band alignment (HSE06, as a correction to r2SCAN+rVV10) predicts that the (110) face of Zn$_{3}$BeTe$_{4}$ (P$\bar{4}$3m, No. 215) has a margin for making hydrogen at pH 7 by HSE06 of 1.16 eV, a margin for making oxygen at pH 7 by HSE06 of 0.39 eV and a limiting margin for splitting neutral water by HSE06 at the most stable face of 0.39 eV.